SevenNet-l3i5 (machine-learned potential) run on Na2 O4 Sb1 Tl1 (I4̄2m) finished: volume of the conventional unit cell = 287.1 Å³, number of atoms in the cell = 16
r²SCAN run on MAX-phase niobium gallium carbide finished: volume of the conventional unit cell (Z = 2) = 115.5 Å³
PET-OMat-S (machine-learned potential) run on ZnSiO₃ (zinc metasilicate) (Imm2) finished: volume of the conventional unit cell (20 atoms) = 180.9 Å³, volume per atom = 9.045 Å³
PBE+D3(BJ) run on rock-salt cesium chloride finished: volume of the conventional unit cell = 338.5 Å³, number of formula units Z = 4
GGA-PBEsol run on Co (cobalt) (I4/mmm) finished: volume of the conventional unit cell (2 atoms) = 21.36 Å³
revTPSS run on In1 K1 O6 Te2 (Pnma) finished: volume of the conventional unit cell = 650.0 Å³, number of atoms in the cell = 40
GGA-PBEsol run on Al3 Co1 Ti4 (Cm) finished: volume of the conventional unit cell = 241.3 Å³, number of atoms in the cell = 16
r²SCAN run on Nb3 O10 Tc1 (I4/mmm) finished: volume of the conventional unit cell = 1550 Å³, number of atoms in the cell = 112
HISS+SOC run on Ti2NbPt (Fm-3m) finished: volume of the conventional unit cell (Z = 4) = 250.7 Å³
GGA-PBEsol run on Al4 As1 N3 (Cm) finished: volume of the conventional unit cell (16 atoms) = 208.4 Å³
r2SCAN+rVV10 run on N3 O9 Yb1 (P2₁/c) finished: volume of the conventional unit cell = 619.8 Å³, number of atoms in the cell = 52
LDA run on Ir3Rh (P4/mmm) finished: volume of the conventional unit cell = 54.83 Å³, number of atoms in the cell = 4